Simulation summary

According to r2SCAN, body-centered cubic V has a calculated band gap of 0.00 eV. In experiments on it, the band gap is 0 eV (a metal, no gap).
According to HSE06, monoclinic Li2MnCrO4 (lithium manganese chromium oxide) in C2/c, #15 has a calculated band gap of 3.20 eV.